{"compound": "YSc2InN4", "space_group": "No. 139", "method": "DFT-PBE", "unit cell volume (Z = 2) [Å³]": 204.8, "volume per atom [Å³]": 12.80}
{"compound": "C7H9Cl2GaN", "space_group": "No. 12", "method": "r²SCAN+rVV10", "cell volume (80 atoms) [Å³]": 939.2}